Simulation summary

DFT (r2SCAN) gives hexagonal SrFe2O6 (P6_3/mcm, No. 193) (at the lattice parameters of SrRu2O6) a shear modulus (Hill average) of 39.83 GPa, a Young's modulus (Hill average) of 99.05 GPa, an elastic constant C11 of 149.4 GPa, an elastic constant C12 of 40.14 GPa, an elastic constant C13 of 31.63 GPa and an elastic constant C33 of 91.44 GPa. MACE-MPA-0 (machine-learned potential) gives trigonal HfTa2C3 (P-3m1, No. 164) a shear modulus (Hill average) of 80.41 GPa, a Young's modulus (Hill average) of 220.2 GPa and a Poisson's ratio (Hill average) of 0.369. MACE-MPA-0 (machine-learned potential) gives BaPdSiGe2 (I4mm) a shear modulus (Hill average) of 31.23 GPa, a Young's modulus (Hill average) of 80.77 GPa, an elastic constant C11 of 107.0 GPa, an elastic constant C12 of 42.47 GPa, an elastic constant C13 of 44.17 GPa and an elastic constant C33 of 110.8 GPa. PET-OMat-S (machine-learned potential) predicts that trigonal InSiCN (P3m1, No. 156) has a shear modulus (Hill average) of 106.4 GPa, a Young's modulus (Hill average) of 260.2 GPa, an elastic constant C11 of 290.8 GPa, an elastic constant C12 of 82.81 GPa, an elastic constant C13 of 66.76 GPa and an elastic constant C33 of 405.6 GPa. DFT (PBEsol) gives KNa2LaI6 (R3) a shear modulus (Hill average) of 3.75 GPa, a Young's modulus (Hill average) of 10.21 GPa, an elastic constant C11 of 16.88 GPa, an elastic constant C12 of 10.66 GPa and an elastic constant C13 of 9.66 GPa. MACE-MPA-0 (machine-learned potential) gives rhombohedral Ga2Al2B3As7 (R3m, No. 160) a shear modulus (Hill average) of 33.78 GPa, a Young's modulus (Hill average) of 87.77 GPa, an elastic constant C11 of 110.7 GPa, an elastic constant C12 of 45.56 GPa, an elastic constant C13 of 46.95 GPa and an elastic constant C33 of 165.9 GPa. DFT (r2SCAN) predicts that trigonal CsK5P2 (P3m1, No. 156) has a shear modulus (Hill average) of 6.09 GPa, a Young's modulus (Hill average) of 16.10 GPa, an elastic constant C11 of 24.97 GPa, an elastic constant C12 of 14.07 GPa and an elastic constant C13 of 7.18 GPa. SevenNet-l3i5 (machine-learned potential) predicts that monoclinic Cs2Ga2SeTe3 (C2, No. 5) has a shear modulus (Hill average) of 7.36 GPa, a Young's modulus (Hill average) of 19.14 GPa, a Poisson's ratio (Hill average) of 0.301, a longitudinal speed of sound in a polycrystal of 2.392 km/s, a transverse speed of sound in a polycrystal of 1.277 km/s and an elastic Debye temperature of 124.3 K.